Benchmark for antifluorite Na2O

### Static dielectric constant
| source | value | notes |
|---|---|---|
| measured | 15 | at 450 MHz |
| GGA-PBE | 7.571 | calculated |
| GGA-PBEsol | 7.262 | calculated |
| r²SCAN0 | 6 | calculated |
| r²SCANh | 6.3 | calculated |
| DFT-LDA | 6.66 | calculated |
| r2SCAN meta-GGA | 6.496 | calculated |
| r²SCAN+rVV10 | 6.3 | calculated |

### Entropy at 300 K
| source | value | notes |
|---|---|---|
| measured | 72.8 J/(mol K) | standard entropy, 298 K |
| measured | 72.8 J/(mol K) | standard entropy, 298.15 K |
| PET-OMAD-S (machine-learned potential) | 76.56 J/(K mol Na2O) | calculated |
| DFT-LDA | 70.5 J/(K mol Na2O) | calculated |
| GGA-PBE | 77.01 J/(K mol Na2O) | calculated |
| GGA-PBEsol | 75.09 J/(K mol Na2O) | calculated |

### Formation energy
| source | value | notes |
|---|---|---|
| measured | -99.4 kcal/mol, or -1.44 eV/atom | formation enthalpy, anti-fluorite, 298 K |
| MACE-MPA-0 (machine-learned potential) | -1.305 eV/atom | calculated |
| HSE06 hybrid DFT | -1.199 eV/atom | calculated |
| DFT-LDA | -1.412 eV/atom | calculated |
| PET-OMATPES (a learned potential that was trained on r²SCAN), at its own relaxed structure and not DFT's | -1.376 eV/atom | calculated |
| r2SCAN meta-GGA | -1.356 eV/atom | calculated |
| rev-vdW-DF2 | -1.327 eV/atom | calculated |
| RPBE | -1.092 eV/atom | calculated |
| GGA-PBE | -1.198 eV/atom | calculated |
| GGA-PBEsol | -1.217 eV/atom | calculated |
| PBE0 | -1.214 eV/atom | calculated |
| PET-MAD (a learned potential that was trained on r²SCAN), at its own relaxed structure and not DFT's | -1.362 eV/atom | calculated |
| r²SCAN+U | -1.406 eV/atom | calculated |
| vdW-DF3-opt2 | -1.348 eV/atom | calculated |
| rVV10 | -1.391 eV/atom | calculated |